Simulation summary

Crystal & Method & Remark & Result \\
\hline
tetragonal CuInSe$_2$(103) with a tetragonal XeF$_2$(110) overlayer & r2SCAN+rVV10 & - & W$_{sep}$ 1.28 J/m²; shortest nearest-neighbour distance across the interface 1.78 angstrom; interface dipole (ID) 0.664 eV \\
W(110) (Im$\bar{3}$m) with an orthorhombic ZrTe$_5$(010) overlayer, lattice match 2 & r2SCAN+rVV10 & - & W$_{sep}$ 2.19 J/m²; shortest nearest-neighbour distance across the interface 2.65 angstrom; work function of the film minus that of the substrate -0.363 eV \\
cubic CuCl(110) with a cubic RuSi(110) overlayer & r2SCAN+rVV10 & - & W$_{sep}$ 1.47 J/m²; shortest nearest-neighbour distance across the interface 2.31 angstrom \\
hexagonal Hf$_5$Si$_3$(10$\bar{1}$0) with a tetragonal MnAl(201) overlayer & r2SCAN+rVV10 & - & W$_{sep}$ 3.51 J/m²; shortest nearest-neighbour distance across the interface 2.41 angstrom; work function of the film minus that of the substrate -0.24 eV \\
R-3m YOF(0001) on Pm-3m SrTiO3(100) & r2SCAN+rVV10 & - & W$_{sep}$ 0.576 J/m²; shortest nearest-neighbour distance across the interface 2.08 angstrom; interface dipole (ID) -0.170 eV \\
Fm-3m CaTe(100) on Fm-3m PbSe(100) & r2SCAN+rVV10 & - & W$_{sep}$ 0.832 J/m²; shortest nearest-neighbour distance across the interface 3.00 angstrom \\
hexagonal AlN(11$\bar{2}$0) with a cubic CuCl(110) overlayer & r2SCAN+rVV10 & - & W$_{sep}$ 1.14 J/m²; shortest nearest-neighbour distance across the interface 1.93 angstrom; interface dipole (ID) 0.686 eV \\
tetragonal GdVO$_4$(100) with a hexagonal GaS(0001) overlayer & r2SCAN+rVV10 & - & W$_{sep}$ 0.333 J/m²; shortest nearest-neighbour distance across the interface 2.92 angstrom; interface dipole (ID) -0.241 eV \\
tetragonal ZnP$_2$(001) with a cubic YAg(100) overlayer & r2SCAN+rVV10 & this method failed a lab check: work of separation & W$_{sep}$ 2.17 J/m² \\
rock salt-structured HfC(001)/Y(0001) interface & r2SCAN+rVV10 & - & W$_{sep}$ 2.66 J/m²; W$_{ad}$ (capped at 2γ_metal) 2.42 J/m²; contact angle 0 °; film–substrate separation 2.35 angstrom \\
tetragonal ZrO$_2$(100) with a rhombohedral Sr$_3$P$_2$O$_8$(01$\bar{1}$2) overlayer & r2SCAN+rVV10 & - & W$_{sep}$ 1.76 J/m²; shortest nearest-neighbour distance across the interface 2.17 angstrom; interface dipole (ID) -0.97 eV \\
rhombohedral InSe(0001) with a cubic GaAs(111)A overlayer, lattice match 2 & r2SCAN+rVV10 & - & W$_{sep}$ 0.370 J/m²; shortest nearest-neighbour distance across the interface 2.99 angstrom; interface dipole (ID) 0.227 eV \\
cubic TiN(100) with a tetragonal Sn(110) overlayer, lattice match 2 & r2SCAN+rVV10 & - & W$_{sep}$ 1.06 J/m²; shortest nearest-neighbour distance across the interface 2.97 angstrom; work function of the film minus that of the substrate 1.69 eV \\
tetragonal Cu$_2$CdGeTe$_4$(001) with a tetragonal SnF$_4$(001) overlayer & r2SCAN+rVV10 & - & W$_{sep}$ 0.27 J/m²; shortest nearest-neighbour distance across the interface 2.28 angstrom; interface dipole (ID) 1.95 eV \\
rhombohedral NiCl$_2$(0001) with a hexagonal CdBr$_2$(0001) [4H polytype] overlayer & r2SCAN+rVV10 & - & W$_{sep}$ 0.188 J/m²; shortest nearest-neighbour distance across the interface 3.59 angstrom; interface dipole (ID) 0.0275 eV \\
monoclinic ZnSiO$_3$(110) with an orthorhombic Y$_4$C$_5$(110) overlayer & r2SCAN+rVV10 & this method failed a lab check: work of separation & W$_{sep}$ 1.73 J/m² \\